{"compound": "parawollastonite-type cadmium metasilicate", "method": "RPBE", "volume of the unit cell [Å³]": 828.0, "number of atoms in the cell": 60, "volume per atom [Å³]": 13.80}
{"compound": "monoclinic Zn2CdHgTe4", "space_group": "Cm", "method": "PET-OMat-S (machine-learned potential)", "volume of the unit cell [Å³]": 526.1, "number of formula units Z": 2}
{"compound": "monoclinic Na2Cu2ZrS4", "space_group": "C2/m", "method": "DFT-HSE06", "volume of the unit cell (18 atoms) [Å³]": 336.4}
{"compound": "monoclinic Na2CuFeF7", "space_group": "C2/c", "method": "r2SCAN+U", "volume of the unit cell [Å³]": 1103, "number of formula units Z": 8}
{"compound": "ZnSeF6", "space_group": "P63mc", "method": "r2SCAN+rVV10", "volume of the unit cell [Å³]": 206.9, "number of formula units Z": 2}
{"compound": "rock-salt HfN", "space_group": "Fm-3m", "method": "DFT-PBE", "volume of the unit cell [Å³]": 93.70, "number of formula units Z": 4}
{"compound": "rhombohedral Nb2Mn3Mo", "space_group": "R-3m", "method": "DFT-PBEsol", "volume of the unit cell (hexagonal axes) [Å³]": 249.5, "number of formula units Z": 3, "volume per atom [Å³]": 13.86}
{"compound": "trigonal CdZnS2", "space_group": "P3m1", "method": "SevenNet-0 (machine-learned potential)", "volume of the unit cell [Å³]": 92.46, "number of formula units Z": 1, "volume per atom [Å³]": 23.12}